Calculated properties

| formula | space group | method | n-type DOS effective mass [m_0] | conduction band effective density of states Nc at room temperature [cm⁻³] | E_CB2 − E_CB1 [eV] | mh* [m_0] | density of states effective mass of holes [m_0] | effective valence band density of states (300 K) [cm⁻³] |
|---|---|---|---|---|---|---|---|---|
| trigonal CeLi2Br6 | P-31m | r²SCAN+rVV10 | 43 | 7e+21 | 0.16 | 3.0 | 5.2 | 3e+20 |